1. rocksalt AlSb: PET-OMat-S (machine-learned potential) unit cell volume (Z = 4) 190.0 Å³, volume per atom 23.75 Å³
2. W-Cu-Sn compound W2CuSn (P3): r2SCAN unit cell volume 1547 Å³, number of atoms in the cell 80
3. Ca3PbH2 (Cmcm): SevenNet-l3i5 (machine-learned potential) unit cell volume 547.9 Å³, number of atoms in the cell 24
4. La-Co-Sn compound La4CoSn (F-43m): r2SCAN unit cell volume 2841 Å³, number of formula units Z 16
5. Hf-Mn-Ir compound HfMnIr2 (Fm-3m): r2SCAN unit cell volume 253.9 Å³, number of atoms in the cell 16
6. titanium vanadium tantalum carbide (TiVTa2C4) (P2/m): vdW-DF2 unit cell volume (8 atoms) 88.19 Å³
7. Y-Mg-Sn compound Y3MgSn2 (Pmmn): r2SCAN unit cell volume (Z = 4) 664.8 Å³, volume per atom 27.70 Å³
8. Zr-Sc-Ir-Co compound Zr2ScIr6Co3 (C2/m): r2SCAN unit cell volume (24 atoms) 358.9 Å³
9. Ag2GaInSe2Te2 (Pc): r2SCAN unit cell volume 470.1 Å³, number of formula units Z 2, volume per atom 29.38 Å³
10. Ni-Ga-Al compound Ni2GaAl4 (R-3m): r2SCAN unit cell volume (hexagonal axes, Z = 3) 328.9 Å³
11. AgCuBr6 (R-3): PBEsol unit cell volume (hexagonal axes, 24 atoms) 618.5 Å³
12. hafnium zirconium nitride (Hf2ZrN) (P6_3/mmc): r2SCAN unit cell volume 140.0 Å³, number of atoms in the cell 8, volume per atom 17.50 Å³
13. CdHgZn2Se4 (Pm): PBEsol unit cell volume 203.1 Å³, number of formula units Z 1
14. calcium tin nitride (CaSnN2) (Pna2_1): r2SCAN unit cell volume 263.8 Å³, number of atoms in the cell 16, volume per atom 16.49 Å³
15. lithium niobium sulfide (Li3NbS4) (I-42m): r2SCAN unit cell volume 348.0 Å³, number of formula units Z 2, volume per atom 21.75 Å³
16. Ta-Pd compound Ta3Pd (Pm-3n): MS2 unit cell volume (8 atoms) 135.3 Å³, volume per atom 16.92 Å³